Simulation summary

crystal	symmetry	theory	result
Na2SnP2O8	#147	DFT (r2SCAN)	unit cell volume 173.3 Å³; number of formula units Z 1
Cs2LiRhF6 (cesium lithium rhodium fluoride)	#225	rSCAN	conventional cell volume (Z = 4) 628.3 Å³